Calculated properties

| Formula | Space group | Theory | S_vib at 50 K [J/(mol K)] | S_vib at 100 K [J/(mol K)] | S_vib at 200 K [J/(mol K)] | S_vib at 298 K [J/(mol K)] | S_vib at 600 K [J/(mol K)] | S_vib at 1000 K [J/(mol K)] |
|---|---|---|---|---|---|---|---|---|
| Al2SbTe4 | P4/nnc, tetragonal | r2SCAN+rVV10 | 52.5 | 122.5 | 219.1 | 282.8 | 401.1 | 489.3 |